Calculated properties

intermetallic MoGa (space group #141), lattice fixed to that of CrGa
functional: PBEsol+DMFT
γel: 3.170 mJ/(mol K²)

intermetallic Nb2Ru (space group #164)
functional: PBEsol+DMFT
γel: 3.747 mJ/(mol K²)